DFT results

At the r2SCAN with HSE06 band edges level, F on S's site in CoSbS3 in Pnma (site 4c at 0.28 0.25 0.21) shows a unpaired electrons (charge +1) of 0.00, a unpaired electrons (charge 0) of 1 and a unpaired electrons (charge -1) of 0.00. According to r2SCAN, orthorhombic CaGa₂O₄ in Pna2₁ has a shear modulus of 41 GPa and a Young's modulus of 107 GPa.